Simulation summary

| Compound | Symmetry | Method | Result |
|---|---|---|---|
| monoclinic AlBO3 (aluminum orthoborate) | P2_1/c, No. 14 | DFT-r2SCAN | ρ_calc 3.69 g/cm^3; energy relative to the most stable decomposition products 41 meV atom⁻¹; atomization energy per atom 6.58 eV atom⁻¹ |
| orthorhombic ZnNa2Te2 | Ibam, No. 72 | r²SCAN+rVV10 | ρ_calc 4.31 g/cm^3; energy relative to the most stable decomposition products 7 meV atom⁻¹; atomization energy per atom 2.66 eV atom⁻¹ |
| orthorhombic NiMgSb | Pnma, No. 62 | DFT-r2SCAN | ρ_calc 6.19 g/cm^3; energy relative to the most stable decomposition products 50 meV atom⁻¹; atomization energy per atom 3.36 eV atom⁻¹; electronic DOS g(E_F) 0.42 per eV per atom |
| rhombohedral MnBi2Tl2Se5 | R-3m, No. 166 | r²SCAN+rVV10 | ρ_calc 7.62 g/cm^3; energy relative to the most stable decomposition products 78 meV atom⁻¹; atomization energy per atom 3.19 eV atom⁻¹; electronic DOS g(E_F) 0.01 per eV per atom |
| tetragonal GaSr2 | I4/mmm, No. 139 | DFT-r2SCAN | ρ_calc 3.60 g/cm^3; atomization energy per atom 2.35 eV atom⁻¹ |
| monoclinic Tl2SeO3 (thallium(I) selenite) | Cm, No. 8 | r²SCAN+rVV10 | ρ_calc 7.58 g/cm^3; atomization energy per atom 3.59 eV atom⁻¹ |
| tetragonal Mn2BaSb2 | I4/mmm, No. 139 | DFT-r2SCAN | ρ_calc 5.79 g/cm^3; energy relative to the most stable decomposition products -98 meV atom⁻¹; atomization energy per atom 3.47 eV atom⁻¹ |
| monoclinic MnCoBaOS2 | P2_1/m, No. 11 | DFT-r2SCAN | ρ_calc 4.36 g/cm^3; atomization energy per atom 4.76 eV atom⁻¹ |